Simulation summary

Compound; Space group; Method; Remark; Net magnetic moment [μB/formula unit]
Ca7Cu16PbS16; P-3m1; r2SCANh; -; 0.00
Bi2O8Se2; C2/c; HSE06+D3; -; 0.00
DyHgPb; F-43m; DFT-HSE06; "doubtful: the cells may be in different spin or electronic states, so their differences needn't come from the stated change; another spin order may be lower"; 4.17
Cr2MgTe4; Fd-3m; r2SCAN+rVV10; -; 6.00
Cr3MnSnV; P3m1; DFT-r2SCAN; -; 2.07
Fe8Nb6Ni8Si7; Fm-3m; DFT-PBE; another spin order may be lower; 1.94
Pt3S; I4/mmm; r2SCAN+rVV10; -; 0.00
Cr4F12Rb3; R-3; r2SCAN+U; -; 15.00
Sc5Si4; Pnma; DFT-r2SCAN; the magnetic order is undecided; 1.32
Li2HfCu; P4/nmm; DFT-r2SCAN; -; 0.00
ilmenite-type MnSnO3; R-3; DFT-r2SCAN; not the ground state; 5.0
OsTlCl6; R-3m; AM05; -; 0.00